First-principles data

formula; theory; remark; electron barrier [eV]; hole barrier [eV]
niobium-tin on an O-terminated diamond (110) substrate; r²SCAN with HSE06 band edges; this method failed its lab check; 3.69; 1.61